Compound	Symmetry	Method	Result
rubidium hexafluoroplatinate(IV)	Fm3̄m	CHGNet 0.3.0 (machine-learned potential)	unit cell volume 679.8 Å³; number of formula units Z 4
chromium dichloride	P4̄m2	r2SCAN+rVV10	unit cell volume 72.36 Å³; number of formula units Z 1
Sr₂InO₃Cl	P4/nmm	r2SCAN+rVV10	volume of the conventional unit cell (14 atoms) 240.9 Å³; volume per atom 17.21 Å³
Sr₂HfZrO₆ (strontium hafnium zirconium oxide)	P2₁/c	HSE06	volume of the conventional unit cell 274.4 Å³; number of formula units Z 2
Sc₆TeO₁₂	R3̄	r²SCAN	cell volume V (hexagonal axes) 647.5 Å³; number of atoms in the cell 57
CaYIn₂ intermetallic	P4/mmm	r²SCAN	volume of the conventional unit cell 108.9 Å³; number of formula units Z 1; volume per atom 27.23 Å³
Ca₂PtRhO₆ (calcium platinum rhodium oxide)	C2/m	r²SCAN	volume of the unit cell (20 atoms) 225.0 Å³; volume per atom 11.25 Å³
Fe₃Ni₆H₈ (iron nickel hydride)	C2/m	r²SCAN	unit cell volume (Z = 2) 299.9 Å³
CuAgSn	R-3m	r²SCAN	unit cell volume (hexagonal axes, Z = 6) 347.0 Å³
CsCl-type VFe	-	PBEsol	unit cell volume (2 atoms) 22.88 Å³
ZrTa₂C₂ (zirconium tantalum carbide)	R3̄m	r²SCAN	unit cell volume (hexagonal axes, Z = 3) 202.7 Å³
Sr3NBi	Pm-3m	CHGNet 0.3.0 (machine-learned potential)	cell volume V (Z = 1) 145.0 Å³
Sn₄GeSi₃	Amm2	MACE-MPA-0 (machine-learned potential)	cell volume 441.7 Å³; number of formula units Z 2; volume per atom 27.61 Å³
Cd₂Cu₂PAs	P6̄m2	rSCAN	conventional cell volume 106.2 Å³; number of formula units Z 1; volume per atom 17.71 Å³
AuInSe₄ (gold indium selenide)	C2/m	HSEsol+SOC	volume of the unit cell (Z = 2) 281.5 Å³
Lu2Pt	Pnma	r²SCAN	cell volume 277.3 Å³; number of formula units Z 4